DFT results

crystal & symmetry & case & theory & magnetic moment [μB/atom] \\
\hline
TiPd3Zn2 & P4/mmm & - & optB86b-vdW+SOC & 0.1 \\
Li2CrPaSe4 (lithium chromium protactinium selenide) & P2/m & - & r2SCAN & 0.6 \\
Mg10Cr3S13 (magnesium chromium sulfide) & R3 & - & r2SCAN & 0.0 \\
intermetallic Rh2Cu3 & R-3m & fixed Au2Cu3 cell & HSE06 & 0.5 \\